| crystal | space group | theory | result |
|---|---|---|---|
| CoFe₄Ni₂Pd | Amm2, orthorhombic | PET-OMat-S (machine-learned potential) | unit-cell volume (Z = 2) 191.3 Å³ |
| Ag₂FeO₃ | Cmc2₁, orthorhombic | r2SCAN | cell volume V (24 atoms) 337.9 Å³; volume per atom 14.08 Å³ |
| C₁₃HF₉N₂ | P-1, triclinic | r2SCAN+rVV10 | unit cell volume 554.5 Å³; number of formula units Z 2 |
| B₆EuRe₂ | Cmmm, orthorhombic | PBE | unit cell volume (Z = 2) 189.5 Å³ |
| Ti5GeN4 | P63/mmc | r2SCAN | conventional cell volume (Z = 2) 215.2 Å³ |
| HfZrB2 | P4/mmm | LAK | unit cell volume 58.94 Å³; number of formula units Z 1 |
| MnRh6Cd5 | Cmmm | PBEsol | cell volume V (Z = 2) 374.2 Å³ |
| Br₅Li₄ScTe | C2/m, monoclinic | r2SCAN | cell volume V 542.1 Å³; number of atoms in the cell 22 |
| In₂Pt₃Sb | Cmcm, orthorhombic | r2SCAN+rVV10 | unit cell volume (24 atoms) 483.6 Å³ |
| S₆Sb₃Te | P2₁/m, monoclinic | r2SCAN+rVV10 | cell volume V 531.0 Å³; number of atoms in the cell 20 |
| 9R-SZn | R3m, rhombohedral | r2SCAN | unit-cell volume (hexagonal axes, Z = 9) 352.4 Å³ |
| In2Sc2Ni | Fmmm | TM | unit cell volume 395.1 Å³; number of formula units Z 4 |
| InLi₂ | Cmcm, orthorhombic | HSE12 | volume of the unit cell 222.2 Å³; number of formula units Z 4; volume per atom 18.52 Å³ |
| AsB₂Sb | P-4m2, tetragonal | PBE | volume of the unit cell 64.15 Å³; number of atoms in the cell 4 |
| Co₄In₃Mn | C2/m, monoclinic | r2SCAN | volume of the conventional unit cell 228.7 Å³; number of atoms in the cell 16 |
| Rb2Sn2O5 | C2/m | r2SCAN+rVV10 | unit-cell volume (18 atoms) 331.6 Å³ |